Calculated properties

Formula; Symmetry; Functional; Remark; Result
LiY3Pd2Cd2; R-3m; SevenNet-0 (machine-learned potential); -; "cell volume (hexagonal axes) 577.2 Å³; number of formula units Z 3"
tetragonal KNbO3; -; DFT (r2SCAN); -; cell volume (Z = 1) 64.90 Å³
YGa3; Pm-3m; PET-OMAD-S (machine-learned potential); -; "cell volume 74.54 Å³; number of atoms in the cell 4"
LiH2N; Fddd; vdW-DF-C09; -; "cell volume (Z = 16) 493.4 Å³; volume per atom 7.709 Å³"
La5Y2Rh3; I2_13; DFT (r2SCAN); -; cell volume (Z = 4) 1138 Å³
Ga4AlP4Sb; Cm; DFT (r2SCAN); -; "cell volume 436.5 Å³; number of atoms in the cell 20"
CuAlW2O8; P-3m1; MACE-MPA-0 (machine-learned potential); -; "cell volume 167.0 Å³; number of atoms in the cell 12"
Rb2PBr5; I4mm; PET-OMat-S (machine-learned potential); -; "cell volume 610.6 Å³; number of formula units Z 2"
HgZnSSe; P2/m; PET-OMat-S (machine-learned potential); -; cell volume (8 atoms) 166.4 Å³
SnBr2; Pnma; rev-vdW-DF2; -; cell volume (12 atoms) 371.8 Å³
demicheleite-(Br) (BiSBr); Pnma; RPBE; it relaxed far from the starting structure; cell volume (Z = 4) 511.7 Å³
SrPdSi; P213; DFT (r2SCAN); -; "cell volume 278.0 Å³; number of formula units Z 4"
rutile TiO2; P4_2/mnm; DFT-PBEsol; -; cell volume (Z = 2) 62.06 Å³
Co2Ga2Ge; P-3m1; hybrid DFT (HSE06); -; cell volume (Z = 1) 65.79 Å³
La4BiS7; P-4m2; DFT (LDA); -; "cell volume 270.8 Å³; number of formula units Z 1"
ZnZrO3; R3c; MACE-MPA-0+D3(BJ) (machine-learned potential); -; cell volume (hexagonal axes, Z = 6) 359.2 Å³